Simulation summary

| crystal | symmetry | method | result |
|---|---|---|---|
| Ga2Mn2O5 | P63/mmc, No. 194 | r2SCAN+U | volume of the unit cell 206.5 Å³; number of atoms in the cell 18 |
| β-Be3N2 | - | PBEsol | volume of the unit cell (10 atoms) 67.88 Å³; volume per atom 6.788 Å³ |
| TiEuKO4 | P4/nmm, No. 129 | r2SCAN | volume of the unit cell 190.8 Å³; number of atoms in the cell 14 |
| Sc3Te4 | C2/m, No. 12 | PET-OMat-S (machine-learned potential) | volume of the unit cell (14 atoms) 406.2 Å³ |